Crystal	Space group	System	Method	Remark	Result
Sr2Al2TiGeO6(BO3)2	P-3, trigonal	-	HSE	-	calculated band gap 4.34 eV
Zn4O3S	I-42m, tetragonal	-1.6% [110] uniaxial strain	GGA-PBEsol	-	volume 13.3 Å³/atom
K2Na2Gd4Nb2O13	C2/c, monoclinic	-	r²SCAN	-	electron mass (along c) 12 m_e; electron mass (along b) 26 m_e
TaMo4	I4/mmm, tetragonal	-	r²SCAN	-	states at the Fermi level per eV per atom of its element (Ta 5d) 0.30; states at the Fermi level per eV per atom of its element (Mo 4d) 0.30
GdHg3	P63/mmc, hexagonal	-	r²SCAN	-	net moment 0.00 μB/atom
Sr2BiIn3O8	R3m	-	r²SCAN	-	energy of formation -2.05 eV/atom
Ti4CoPd11	Amm2, orthorhombic	double counting: fixed, bands: pbesol, kelvin: 600	PBEsol+DMFT at 600 K with a fixed double counting	-	magnetic ions' share of the states at the poorer edge of the gap by DMFT, taken as 0 if there is no gap or a wide band sets it 0.00 %
Sn4H8N2S2	C2/c, monoclinic	-	rev-vdW-DF2	-	volume 17.1 Å³/atom
Sr3IrN3	P63/m, hexagonal	-	r²SCAN	-	energy of formation -0.66 eV/atom
CdIn4As4S	R3m, rhombohedral	Gd_Cd	HSE	4f levels left out	transition level above valence band (+1/0) 0.47 eV; transition level below conduction band (+1/0) 0.00 eV
BaCa2La	P4/mmm, tetragonal	-	BLYP	doubtful: it relaxed to a cell whose proportions differ from the given one's by over 8%	lowest optical phonon at the zone centre (negative if imaginary) 54.47 cm⁻¹
ZrNbGe	P4/nmm, tetragonal	-	r²SCAN	-	mean Bader basin volume (Zr) 16.3 Å³; mean Bader basin volume (Nb) 16.6 Å³; mean Bader basin volume (Ge) 23.1 Å³